Computed values

compound & symmetry & system & measured & functional & result \\
\hline
PdZrSb & Pnma, orthorhombic & - & - & DFT-r2SCAN & crystal density 8.96 g cm⁻³; decomposition energy (negative if stable) 31 meV/atom; energy of cohesion 4.90 eV per atom; total density of states (TDOS) at EF 0.41 per eV per atom \\
CaSrBaB2O6 & Cm, monoclinic & - & - & DFT-r2SCAN & minimum optical phonon frequency ω_min at the Γ point (imaginary modes negative) 87.57 1/cm; ⟨ε∞⟩ 3.126; n_avg (long-wavelength limit, mean over directions) 1.768 \\
Mo2NbVSe8 & Pmm2 & - & - & rVV10 & DOS near EF (about ±0.4 eV) 0.585 states/eV per atom; electron spin polarization in an energy window around EF -7.14 %; maximum site-projected spin moment 0.534 Bohr magnetons \\
Ir6Sc2C & Fm-3m, cubic & - & - & DFT-r2SCAN & single-crystal elastic constant C11 452 GPa; single-crystal elastic constant C12 193 GPa; single-crystal elastic constant C44 169 GPa \\
GaY5Se4 & I4/m, tetragonal & - & - & DFT-r2SCAN & superconducting transition temperature for μ* = 0.10 0.00 K; superconducting transition temperature for μ* = 0.16 0.00 K \\
RbLu(SO4)2 & P2/c & - & - & DFT-r2SCAN & bulk/shear modulus ratio 1.50; P-wave velocity VP 3.96 km s⁻¹; shear sound velocity 2.35 km s⁻¹; average elastic wave velocity vm 2.61 km s⁻¹; Debye temperature θD 322 K; minimum lattice thermal conductivity 0.83 W/(m K) \\
Ga2Ni4Sr & I4/mcm, tetragonal & - & - & DFT-r2SCAN & 450 nm reflectance 46 %; 550 nm reflectance 52 %; 633 nm reflectance 56 %; 650 nm reflectance 56 % \\
NiSeO2 & P1, triclinic & - & - & r²SCAN+U & distance between the nearest selenium and oxygen atoms 1.69 Å; distance between the nearest nickel and oxygen atoms 1.94 Å \\
CuSr2O3 & Immm, orthorhombic & - & ordered moment 0.06 μB (for Cu) & DFT-r2SCAN & largest magnetic moment from the spin density integrated over an atomic sphere 0.46 Bohr magnetons \\
W2Ti & Cmcm & on the lattice of W2Mo & - & PBEsol+DMFT & largest lasting magnetic moment of any d shell in the paramagnetic regime 0.103 Bohr magnetons; max. d-shell μ_inst 1.595 Bohr magnetons; m*/m_band 1.049 \\
Bi2Y4SbAs & P2/m, monoclinic & - & - & r²SCAN+rVV10 & band center ε_5s − EF of occupied Sb states -9.36 eV; per-atom electron population of the occupied Sb(5p) states 3.9; band center ε_5p − EF of occupied Sb states -2.48 eV; per-atom electron population of the occupied As(4s) states 1.6; band center ε_4s − EF of occupied As states -10.65 eV; per-atom electron population of the occupied As(4p) states 4.0 \\
Al2ZnTi5 & I4/mmm, tetragonal & - & - & DFT-r2SCAN & shear modulus G 56.9 GPa; Young's modulus 141 GPa; Poisson's coefficient ν 0.24; crystal density 4.63 g cm⁻³; hydrostatic bulk modulus 87.3 GPa; universal anisotropy 2.7 \\
Ni3Mn2W(PO4)6 & P1 & - & - & r²SCAN+U & Vzz(W) -10.1 ×10²¹ V/m²; electric field gradient asymmetry η at the tungsten nucleus 0.87 \\
film of BaTiO3(11-20) (R3m) on BaAu2O4(110) (I41/a) & - & - & - & r²SCAN+rVV10 with HSE06 band edges & VBO (BaTiO3 − BaAu2O4) -0.06 eV; CBO (BaTiO3 − BaAu2O4) 0.61 eV \\
Sn2OCN2 & Pccn, orthorhombic & - & - & DFT-r2SCAN & single-axis rms displacement u_rms (Sn, 298 K) 0.120 Å; single-axis rms displacement u_rms (C, 298 K) 0.116 Å; single-axis rms displacement u_rms (O, 298 K) 0.119 Å; single-axis rms displacement u_rms (N, 298 K) 0.136 Å \\
Al2Cs3Sb3 & P21/m, monoclinic & point defect Sn_{Sb}, site 2e at 0.32 0.25 0.46, in the growth that favours it most & - & r²SCAN+rVV10 with HSE06 band edges & midgap formation energy 0.57 eV \\